Simulation summary

Pr on Cu's site in CuBO2 [I-42d] (in the growth that favours it most) was studied in r2SCAN with HSE06 band edges (remark: further charges may be stable), where its midgap formation energy equals 5.10 eV.

Within r2SCAN with HSE06 band edges, the Mg vacancy in BaMgO2 [Cmcm] (in the growth that favours it most) is found to have a midgap formation energy of 0.78 eV.

A Mg atom occupying a Sb lattice site in Sb2S3 [C2/m] (site 4i at 0.25 0 0.68, in the growth that favours it most) was studied in r2SCAN+rVV10 with HSE06 band edges, where its midgap formation energy equals 0.57 eV.

Within r2SCAN with HSE06 band edges, the Ca vacancy in wollastonite (CaSiO3) [P-1] (site 2i at 0.03 0.25 0.01, in the growth that favours it most) is found to have a midgap formation energy of 1.42 eV.

N on O's site in BiAsO4 [P21/c] (site 4e at 0.36 0.6 0.03, in the growth that favours it most) was studied in r2SCAN with HSE06 band edges, where its midgap formation energy equals 2.87 eV.

Within r2SCAN with HSE06 band edges, a Sc-on-Si antisite defect in pyrochlore Sc2Si2O7 (in the growth that favours it most) (remark: further charges may be stable) is found to have a midgap formation energy of 1.86 eV.

The F vacancy in BaSnF4 [P4/nmm] (site 2c at 0.25 0.25 0.81, in the growth that favours it most) was studied in r2SCAN+rVV10 with HSE06 band edges, where its midgap formation energy equals 0.08 eV.

An O atom occupying a N lattice site in BeGeN2 [I-42d] (in equilibrium with the phases into which the crystal would decompose) was studied in r2SCAN with HSE06 band edges, where its midgap formation energy equals 1.69 eV.